BiPtS3 (P4/nmm) | r2SCAN+rVV10 | net magnetic moment: 0.00 μB/formula unit
Pb(HF2)F (P21/m) | r2SCAN+rVV10 | net magnetic moment: 0.00 μB/formula unit
SrMnAs (P4/nmm) | HSE06+D3(BJ) (remark: not the ground state; doubtful: it relaxed to a cell whose proportions differ from the given one's by over 8%) | net magnetic moment: 4.01 μB/formula unit
spinel magnesium chromite | GGA-PBEsol (remark: not the ground state) | net magnetic moment: 6.00 μB/formula unit
KLaFeTaO6 (F-43m) | GGA-PBE (remark: another spin order may be lower) | net magnetic moment: 4.93 μB/formula unit
Cs(H2S)(SeH) (Pnma) | HSE06 | net magnetic moment: 0.00 μB/formula unit